Simulation summary

formula	space group	system	functional	result
Zr3VS8	R-3m	sheet, 2 layers	PBEsol+SOC	magnetization M 0.08 μB per atom
MgNiO$_{6}$Ti$_{2}$	R3, #146	at 600 kelvin	r2SCAN+U	lattice component of thermal conductivity (κ$_{l}$) 5.2 W/(m K); isotopically pure lattice thermal conductivity 5.3 W/(m K); phonon thermal conductivity κ$_{ph}$ in grains of size 100 nm 4.0 W/(m K); phononic thermal diffusivity 1.4 mm²/s; C$_{V}$ 3.74 MJ/(m³ K); anharmonic linewidth/frequency (heat-capacity-weighted, %) 4.5
Co$_{2}$GeLa	P6$_{3}$/mmc, #194	-	r2SCAN	density 7.12 g cm⁻³
RbBiF6	P42/mcm	-	HSE06	calculated minimum direct band gap 5.47 eV; calculated band gap including spin-orbit coupling 5.51 eV; calculated minimum vertical band gap in the presence of SOC 5.51 eV